Computed values

MgN2 (space group R-3m) by r2SCAN, harmonic -> ratio of the lowest phonon gap's upper edge to its lower (1 if there is no gap) by r2SCAN 2.63, zero-point energy by r2SCAN 83.7 meV per atom, vibrational entropy at 298 K by r2SCAN 47.4 J/(mol K)
tetragonal ScSbO$_4$ (space group I-4m2, no. 119) by r2SCAN, harmonic -> ratio of the lowest phonon gap's upper edge to its lower (1 if there is no gap) by r2SCAN 1.03, zero-point energy by r2SCAN 73.6 meV per atom, vibrational entropy at 298 K by r2SCAN 101.4 J/(mol K)
orthorhombic VSb (space group Cmcm, no. 63) by r2SCAN, harmonic -> ratio of the lowest phonon gap's upper edge to its lower (1 if there is no gap) by r2SCAN 1.06, zero-point energy by r2SCAN 31.3 meV per atom, vibrational entropy at 298 K by r2SCAN 66.0 J/(mol K)
monoclinic TlNbO$_4$ (space group P2/c, no. 13) by r2SCAN, harmonic -> ratio of the lowest phonon gap's upper edge to its lower (1 if there is no gap) by r2SCAN 1, zero-point energy by r2SCAN 62.0 meV per atom, vibrational entropy at 298 K by r2SCAN 131.4 J/(mol K)
hexagonal KF (space group P6$_3$/mmc, no. 194) by r2SCAN, harmonic -> ratio of the lowest phonon gap's upper edge to its lower (1 if there is no gap) by r2SCAN 1, zero-point energy by r2SCAN 31.2 meV per atom, vibrational entropy at 298 K by r2SCAN 65.4 J/(mol K) [experiment: KF (Fm-3m): standard entropy 66.57 J/(mol K) (298 K)]
tetragonal Ti$_2$Si (space group I4/mcm, no. 140) by r2SCAN, harmonic -> ratio of the lowest phonon gap's upper edge to its lower (1 if there is no gap) by r2SCAN 1, zero-point energy by r2SCAN 50.1 meV per atom, vibrational entropy at 298 K by r2SCAN 64.8 J/(mol K)
cubic MgZr$_{12}$Al$_3$ (space group Im-3m, no. 229) by r2SCAN, harmonic -> ratio of the lowest phonon gap's upper edge to its lower (1 if there is no gap) by r2SCAN 1.17, zero-point energy by r2SCAN 31.3 meV per atom, vibrational entropy at 298 K by r2SCAN 523 J/(mol K)
Yb3PbO (space group Pm-3m) by r2SCAN, harmonic -> ratio of the lowest phonon gap's upper edge to its lower (1 if there is no gap) by r2SCAN 1.78, zero-point energy by r2SCAN 24.2 meV per atom, vibrational entropy at 298 K by r2SCAN 213.5 J/(mol K)
Mg4TiN4 (space group P-1) by r2SCAN, harmonic -> ratio of the lowest phonon gap's upper edge to its lower (1 if there is no gap) by r2SCAN 1, zero-point energy by r2SCAN 74.7 meV per atom, vibrational entropy at 298 K by r2SCAN 134.1 J/(mol K)
Be4SiO3N2 (space group I-4m2) by r2SCAN, harmonic -> ratio of the lowest phonon gap's upper edge to its lower (1 if there is no gap) by r2SCAN 1, zero-point energy by r2SCAN 116.5 meV per atom, vibrational entropy at 298 K by r2SCAN 69 J/(mol K)
MnP-type PdSi (space group Pnma) by r2SCAN, harmonic -> ratio of the lowest phonon gap's upper edge to its lower (1 if there is no gap) by r2SCAN 1.19, zero-point energy by r2SCAN 38.7 meV per atom, vibrational entropy at 298 K by r2SCAN 57.6 J/(mol K)
orthorhombic RbTaTeO$_6$ (space group Imma, no. 74) by r2SCAN, harmonic -> ratio of the lowest phonon gap's upper edge to its lower (1 if there is no gap) by r2SCAN 1.1, zero-point energy by r2SCAN 66.6 meV per atom, vibrational entropy at 298 K by r2SCAN 207.9 J/(mol K)
LaTiSbO6 (space group P312) by r2SCAN, harmonic -> ratio of the lowest phonon gap's upper edge to its lower (1 if there is no gap) by r2SCAN 1.04, zero-point energy by r2SCAN 67.4 meV per atom, vibrational entropy at 298 K by r2SCAN 177.3 J/(mol K)
Fr2CsH3 (space group P-3m1), element: H by r2SCAN, harmonic -> ratio of the lowest phonon gap's upper edge to its lower (1 if there is no gap) by r2SCAN 3.93, zero-point energy by r2SCAN 46.7 meV per atom, vibrational entropy at 298 K by r2SCAN 228.6 J/(mol K), mean frequency of H's phonons by r2SCAN 457 cm⁻¹, mean force constant of H by r2SCAN 13 N/m
Nb2S (space group P4/nmm) by r2SCAN+D4, harmonic -> ratio of the lowest phonon gap's upper edge to its lower (1 if there is no gap) by r2SCAN 1, zero-point energy by r2SCAN 38.9 meV per atom, vibrational entropy at 298 K by r2SCAN 83.4 J/(mol K)
orthorhombic-I HfO$_2$ (space group Pbca, no. 61) by r2SCAN, harmonic -> ratio of the lowest phonon gap's upper edge to its lower (1 if there is no gap) by r2SCAN 1, zero-point energy by r2SCAN 68.6 meV per atom, vibrational entropy at 298 K by r2SCAN 55.5 J/(mol K) [experiment: HfO2 (phase not stated): standard entropy 59.3 J/(mol K) (298 K)]